crystal, symmetry, functional, remark, result
Be3Hf on an a-ZrO2 substrate, -, r2SCAN, a learned potential made the glass; this method failed a lab check: effective work function on HfO₂, effective work function 3.671 eV
ScPd5Au6, Immm, r2SCAN, -, partial DOS of Sc 3d states at EF per eV and Sc atom 0.53; partial DOS of Pd 4d states at EF per eV and Pd atom 0.35; partial DOS of Au 5d states at EF per eV and Au atom 0.11